compound & space group & method & CIELAB lightness L* & CIELAB a* (+ red, − green) & CIE b* & chroma C* \\
\hline
AgGa6 & P4/mmm & r2SCAN & 93 & -1 & -1 & 1 \\
SrC8 & P6/mmm & r2SCAN & 80 & 2 & 6 & 6 \\
Ag2AsS4Sb & Imma & r2SCAN & 80 & 0.00 & -1 & 1 \\
Cu4Ag2Au5 & C2/m & r2SCAN & 84 & 5 & 11 & 12 \\